DFT results

* D03 AlCu3, negative charge carriers (e⁻): r2SCAN + SOC (remark: The undoped crystal's own electrons and holes change the coefficient by 10 μV/K or more up to 10²¹ per cm³ at 300 K, up to 10²¹ at 600 K and up to 10²¹ at 900 K, and the second set's often at heavier doping and lower temperature too. Those values hang on the overlap, and on giving electrons and holes the same relaxation time. r2SCAN can close a real gap) thermoelectric power (TEP) at 600 K with doping of 1e+18 per cubic centimetre 0 μV/K, thermoelectric power (TEP) at 600 K with doping of 1e+19 per cubic centimetre 0 μV/K, thermoelectric power (TEP) at 600 K with doping of 1e+20 per cubic centimetre 0 μV/K, thermoelectric power (TEP) at 600 K with doping of 1e+21 per cubic centimetre 0 μV/K